Computed values

We ran r2SCAN+D3(BJ)-ATM on tetragonal RbCaF3 (rubidium calcium trifluoride) (P4/mbm) and found that its electron effective mass m* is 0.51 m_e.
We ran DFT-PBEsol on cubic AlNbO4 (aluminum orthoniobate) (F-43m) and found that its electron effective mass m* is 2.30 m_e.
When rhombohedral LuAlCO (R-3m) is calculated with DFT (LDA), the electron effective mass m* is 0.35 m_e.
When monoclinic Hf2Ir2BiSb (Pm) is calculated with DFT (r2SCAN), the electron effective mass m* is 0.12 m_e.
When trigonal KFeInH6 (P312) is calculated with DFT (r2SCAN), the electron effective mass m* is 1.20 m_e.
When CDO-type zeolite silicon(IV) oxide (Cmcm) is calculated with DFT (r2SCAN), the electron effective mass m* is 0.63 m_e. In experiments on SiO2 (amorphous), the electron mass is 0.5 m_e (film, tunnelling effective mass, thermally grown thin oxide, Fowler-Nordheim tunnelling).
When triclinic Li3Co9O16 (P1) is calculated with r2SCAN+U, the electron effective mass m* is 25.00 m_e.
We ran LMBJ on Li2CdSiSe3Te (Cm) and found that its electron effective mass m* is 0.26 m_e.
When monoclinic Al2SeSCl2 (Pm) is calculated with PBEsol+D3, the electron effective mass m* is 0.34 m_e.
We ran hybrid DFT (HSE06) on double perovskite Cs2NaYbCl6 (+2.4% (001) biaxial strain, out-of-plane dimension fixed) and found that its electron effective mass m* is 0.39 m_e.
When orthorhombic AlScIn2N4 (Cmmm) is calculated with rVV10, the electron effective mass m* is 0.16 m_e.
When monoclinic Ag2SiF7 (C2/c) is calculated with r2SCAN+rVV10, the electron effective mass m* is 4.00 m_e.
When monoclinic AuPS2 (Pm) is calculated with r2SCAN+rVV10, the electron effective mass m* is 0.37 m_e.
We ran HSE06+D3(BJ) on C50H48N6S2 (P-1) (remark: doubtful) and found that its electron effective mass m* is 1.99 m_e.
We ran r2SCAN+rVV10 on orthorhombic Cs2HfSeS2 (Cmcm) and found that its electron effective mass m* is 0.74 m_e.
When trigonal K3NaFe2O8 (P-3m1) is calculated with r2SCAN+U, the electron effective mass m* is 5.40 m_e.